DFT results

Formula & Space group & Case & Method & Remark & Result & expt. \\
\hline
BaHfTe3 & P6_3mc, no. 186 & - & HSEsol & - & crystal density 6.80 g/cm^3; energy relative to competing phases 84 meV/atom & - \\
NdNiRuAs2 & P4/nmm & - & DFT (r2SCAN) & - & cell volume per atom 17.1 Å³ per atom & - \\
ZB gallium monoarsenide & - & under an applied pressure of 4 GPa & RPBE & - & electron effective mass 0.05 m_0 & GaAs (F-43m) at ambient pressure: electron mass 0.067 m_e (bulk) \\
(1 1 0)-oriented HfSnS4 surface & Imma, no. 74 & t_film = 10.3 Å & DFT (PBEsol) & - & conduction band minimum below the vacuum level 5.09 eV & - \\
Ba4HfSn3O12 & Im-3m, no. 229 & - & DFT (r2SCAN) & - & net spin moment 0.00 Bohr magnetons per atom & - \\
Ca7Hg5O6Br12 & Pm, no. 6 & - & DFT (r2SCAN) & - & crystal density 5.09 g/cm^3; energy relative to competing phases 19 meV/atom; cohesive energy of the solid 3.48 eV atom⁻¹ & - \\
Pr2Rh3Ir3B4 & P6/mmm, no. 191 & - & r2SCAN+rVV10 & - & cell volume per atom 13.6 Å³ per atom & - \\
Zn3NiS4 & R3m, no. 160 & - & DFT (r2SCAN) & - & calculated band gap 0.00 eV & - \\
dialuminum triselenide (Al2Se3) & Cc, no. 9 & NM calculation & HSE06+D3 & - & calculated minimum direct band gap 3.07 eV; crystal density 4.08 g/cm^3 & Al2Se3 (monoclinic, Cc): density 3.91 g/cm³; Al2Se3 (α, monoclinic, Cc): band gap 3.1 eV \\
KTcS4 & I4_1/a, no. 88 & - & DFT (PBEsol) & without LO-TO splitting & top zone-centre optical mode 507 1/cm & - \\
Cs3AgTe2 & Cmcm, no. 63 & - & hybrid DFT (HSE06) & - & calculated band gap 1.85 eV & - \\
Y2RuCl2 & R-3m, no. 166 & - & r2SCAN+rVV10 & - & enthalpy of formation -1.46 eV atom⁻¹ & - \\